First-principles data

V₂AuCu [P4mm, #99]; AM05; cell volume V (Z = 1) 54.49 Å³; volume per atom 13.62 Å³
Al₂SiO₅ [C2/c, #15]; HSE06 hybrid DFT; cell volume V 268.5 Å³; number of formula units Z 4
Sb₄As₂Te₃ [P3m1, #156]; r2SCAN+rVV10; cell volume V (9 atoms) 263.6 Å³; volume per atom 29.29 Å³
FeCo₂Pb [Fm-3m, #225]; HSE06 hybrid DFT; cell volume V 230.8 Å³; number of formula units Z 4; volume per atom 14.43 Å³
SnB₂TiSe₆ [R-3, #148]; SOGGA; cell volume V (hexagonal axes) 670.5 Å³; number of formula units Z 3
ordered Mg₂Ta₀.₈₇₅Nb₀.₁₂₅N₃ [Pm, #6]; r2SCANh; cell volume V (48 atoms) 629.3 Å³; volume per atom 13.11 Å³
Ti₅Pd₂₅Te₈ [I4/m, #87]; DFT (PBEsol); cell volume V (Z = 2) 1474 Å³
WHfSe₄ [P3m1, #156]; DFT-LDA; cell volume V 127.5 Å³; number of atoms in the cell 6
MnTl₂SnPo₄ [I-42m, #121]; r2SCAN+rVV10; cell volume V 540.3 Å³; number of atoms in the cell 16
Ta₄NbFe [C2/m, #12]; DFT (PBEsol); cell volume V 195.5 Å³; number of atoms in the cell 12
K₃NaS₂ [P2₁/m, #11]; HSEsol; cell volume V 323.4 Å³; number of formula units Z 2
KCoO₂ [I-42d, #122]; HSE06 hybrid DFT; cell volume V 240.8 Å³; number of atoms in the cell 16
Nd₂BiO₂ [I4/mmm, #139]; r2SCAN+rVV10; cell volume V 221.3 Å³; number of atoms in the cell 10
ZnSiO₃ (zinc metasilicate) [Cmcm, #63]; SevenNet-l3i5 (machine-learned potential); cell volume V (Z = 4) 174.4 Å³
Pt₂AuZn₃ [P4/mmm, #123]; DFT (PBEsol); cell volume V 86.63 Å³; number of formula units Z 1
Sr9Ga20O34Cl10 [P-3]; r2SCANh; cell volume V (73 atoms) 1104 Å³
CrRu3 [P63/mmc]; DFT (PBEsol); cell volume V (Z = 2) 102.8 Å³
Hf4Ni3Zn [P4/mmm]; r2SCAN meta-GGA; cell volume V 130.0 Å³; number of atoms in the cell 8
rutile stannic oxide; DFT-LDA; cell volume V 71.32 Å³; number of atoms in the cell 6
HfMoO₅ [C2/c, #15]; CHGNet 0.3.0+D3(BJ) (machine-learned potential); cell volume V (Z = 4) 448.3 Å³; volume per atom 16.01 Å³
La6In2Al [P-62m]; PET-MAD-S 1.6 (machine-learned potential); cell volume V (Z = 1) 297.5 Å³
PdSi₉ [P-3m1, #164]; r2SCAN meta-GGA; cell volume V 773.6 Å³; number of formula units Z 4
cubic GaV₄Se₈; HSE06 hybrid DFT; cell volume V (52 atoms) 1100 Å³; volume per atom 21.15 Å³
Ag3CuSe2 [R32]; SevenNet-l3i5 (machine-learned potential); cell volume V (hexagonal axes) 395.8 Å³; number of atoms in the cell 18; volume per atom 21.99 Å³
Pd₄AgAuSn₂ [P4/nmm, #129]; DFT (PBEsol); cell volume V 262.2 Å³; number of formula units Z 2
Ga2PAs [F-43m]; GFN1-xTB (tight binding); cell volume V 1483 Å³; number of atoms in the cell 64
Tl₂La₄Ag₄Te₉ [C2/m, #12]; r2SCAN meta-GGA; cell volume V (Z = 2) 1271 Å³
Co₄Fe₅Ge₃O₁₆ [Cm, #8]; r2SCAN+U; cell volume V 593.0 Å³; number of atoms in the cell 56; volume per atom 10.59 Å³
CaMg₂Ag₄ [I4/mmm, #139]; PET-OMat-S (machine-learned potential); cell volume V 292.4 Å³; number of formula units Z 2; volume per atom 20.89 Å³
Sc₂Ru₄BCSi₂ [Amm2, #38]; HSE06 hybrid DFT; cell volume V (20 atoms) 261.7 Å³
Hg3Ga3Te2SeI3 [P31m]; r2SCAN+D3(BJ); cell volume V 385.6 Å³; number of atoms in the cell 12; volume per atom 32.13 Å³
LiSrCuCl₃F₃ [P1, #1]; HISS (remark: not the ground state; doubtful: this method may have relaxed the cell to another structure than the given one); cell volume V (9 atoms) 164.2 Å³; volume per atom 18.24 Å³